{"formula": "Ca2SiO4", "sg": "#70", "xc": "DFT-LDA", "unit cell volume (Z = 8) [Å³]": 702.2}
{"formula": "HgCu2GeS2Se2", "sg": "#42", "xc": "DFT (PBEsol)", "unit cell volume (Z = 4) [Å³]": 673.8, "volume per atom [Å³]": 21.06}